We ran HSE06 on Li2ZnCoF6 [R3] and found that its sizes of the largest moments within atomic spheres (Co) is 2.64 μB.
When BaGaSi [P6̄m2] is calculated with r2SCAN, the bulk modulus is 54 GPa.
When Ge covered by a-Ti₀.₈P₀.₂O₂.₁ is calculated with r2SCAN with hybrid band edges (remark: a learned potential made the glass; this method failed its lab check), the electron barrier is 1.644 eV and the hole barrier is 3.087 eV.
We ran r2SCAN on LaNiSb [F-43m] and found that its rms displacement along one axis at 0 K (La) is 0.034 Å, its rms displacement along one axis at 0 K (Ni) is 0.056 Å and its rms displacement along one axis at 0 K (Sb) is 0.036 Å.